Bi(0001) on BaO-ended BaTiO3(001) (cubic perovskite structure) by r2SCAN+rVV10 (remark: this method failed a lab check: a work of adhesion's change between two substrates) => work of separation 0.37 J/m², work of adhesion (at most twice the metal's surface energy) 0.37 J/m², contact angle 79 degrees
Fm-3m Ir(110) on Fd-3m La2Hf2O7(110) by r2SCAN+rVV10 (remark: this method failed a lab check: work of separation) => work of separation 1.49 J/m²
FeNi3(110)/Sn(110) by r2SCAN+rVV10 => work of separation 3.08 J/m², shortest distance across 2.51 Å, contact potential -0.21 eV
Na(110)/Ta-terminated 211 MAX-type Ta2AlC(0001) by r2SCAN+rVV10 => work of separation 1.58 J/m², work of adhesion (at most twice the metal's surface energy) 0.526 J/m², contact angle 0 degrees, spacing 2.87 Å
GaSe(0001) [P63/mmc]/GeSe(100) by r2SCAN+rVV10 => work of separation 0.285 J/m², shortest distance across 3.43 Å, interface dipole -0.125 eV
Pt(001)/rutile-type IrO2(110) by r2SCAN+rVV10 => work of separation 2.34 J/m², work of adhesion (at most twice the metal's surface energy) 2.34 J/m², contact angle 94 degrees, spacing 1.56 Å
I4/mcm CuAl2(110) on C2/m Sc2Si2O7(010) by r2SCAN+rVV10 (remark: this method failed a lab check: work of separation) => work of separation 1.63 J/m²
FeSe2(010)/rhombohedral Al2O3(01-12) by r2SCAN+rVV10 => work of separation 0.803 J/m², shortest distance across 2.55 Å, interface dipole 0.203 eV
tetragonal MoO2(100)/Cu2HgSiS4(010) by r2SCAN+rVV10 (remark: this method failed a lab check: work of separation) => work of separation 0.40 J/m²
CrB(111)/cubic ZnS(110) by r2SCAN+rVV10 (remark: this method failed a lab check: work of separation) => work of separation 1.04 J/m²
Pt(111)/LiTl(100), fit 4 by r2SCAN+rVV10 => work of separation 2.87 J/m², shortest distance across 2.69 Å, contact potential 1.93 eV
Pnma NiGe(001) on C2/m Sc2Si2O7(010) by r2SCAN+rVV10 (remark: this method failed a lab check: work of separation) => work of separation 1.03 J/m²
Au(001)/scheelite-type CaMoO4(001) by r2SCAN+rVV10 (remark: this method failed a lab check: a work of adhesion's change between two substrates) => work of separation 0.48 J/m², work of adhesion (at most twice the metal's surface energy) 0.48 J/m², contact angle 131 degrees
ZnPdF6(01-12)/rhombohedral LaAlO3(0001) by r2SCAN+rVV10 => work of separation 1.66 J/m², shortest distance across 1.76 Å, interface dipole 2.63 eV
InSe(0001) [P63/mmc]/BaS3(101) by r2SCAN+rVV10 => work of separation 0.28 J/m², shortest distance across 3.24 Å, interface dipole 0.11 eV
hexagonal C(0001)/PbZrO3(100) by r2SCAN+rVV10 (remark: this method failed a lab check: work of separation) => work of separation 0.32 J/m²
Pnnm Pd2B(010) on Pm-3n Cr3Si(100) by r2SCAN+rVV10 => work of separation 3.71 J/m², shortest distance across 2.07 Å, contact potential 0.504 eV
In(101)/olivine-type BeAl2O4(101) by r2SCAN+rVV10 (remark: this method failed a lab check: a work of adhesion's change between two substrates) => work of separation 0.70 J/m², work of adhesion (at most twice the metal's surface energy) 0.70 J/m², contact angle 70 degrees
Ni(111)/Ti-terminated 211 MAX-type Ti2SC(0001) by r2SCAN+rVV10 => work of separation 4.97 J/m², work of adhesion (at most twice the metal's surface energy) 4.94 J/m², spacing 2.16 Å
Cu(111)/thortveitite-type Y2Si2O7(111) by r2SCAN+rVV10 (remark: this method failed a lab check: a work of adhesion's change between two substrates) => work of separation 0.75 J/m², work of adhesion (at most twice the metal's surface energy) 0.75 J/m², contact angle 127 degrees
FePd(001)/TiN(100) by r2SCAN+rVV10 => work of separation 2.44 J/m², shortest distance across 1.97 Å, contact potential 1.68 eV
V2GaC(0001)/ScSi(001) by r2SCAN+rVV10 => work of separation 3.52 J/m², shortest distance across 2.45 Å, contact potential 1.12 eV
CuTe(001)/SiGe(110) by r2SCAN+rVV10 (remark: this method failed a lab check: work of separation) => work of separation 0.46 J/m²
P42/mnm TaO2(100) on R-3 ZnTiO3(0001) by r2SCAN+rVV10 (remark: this method failed a lab check: work of separation) => work of separation 0.808 J/m²
Cr(110)/rock salt-type NbC(001) by r2SCAN+rVV10 => work of separation 3.22 J/m², work of adhesion (at most twice the metal's surface energy) 3.22 J/m², contact angle 88.5 degrees, spacing 1.57 Å
Al(001)/zircon-type ZrSiO4(101) by r2SCAN+rVV10 (remark: this method failed its lab check) => work of separation 1.34 J/m², work of adhesion (at most twice the metal's surface energy) 1.34 J/m², contact angle 83 degrees
Pt(110)/cubic PbTiO3(110), fit 4 by r2SCAN+rVV10 (remark: this method failed a lab check: work of separation) => work of separation 1.50 J/m²
P21/c Ca3WO6(001) on Fd-3m Si(110) by r2SCAN+rVV10 => work of separation 1.66 J/m², shortest distance across 1.68 Å, interface dipole -2.96 eV
Cu(001)/TiO2(101) (anatase type) by r2SCAN+rVV10 (remark: this method failed a lab check: a work of adhesion's change between two substrates) => work of separation 1.03 J/m², work of adhesion (at most twice the metal's surface energy) 1.03 J/m², contact angle 119 degrees
CoPt(101)/Mg2Si(111) by r2SCAN+rVV10 (remark: this method failed a lab check: work of separation) => work of separation 2.10 J/m²
I-42d CuInSe2(110) on P-1 Te3SeO8(001) by r2SCAN+rVV10 => work of separation 0.297 J/m², shortest distance across 2.18 Å, interface dipole 1.11 eV
Ta2Si(101)/InTaO4(010) by r2SCAN+rVV10 (remark: this method failed a lab check: work of separation) => work of separation 2.19 J/m²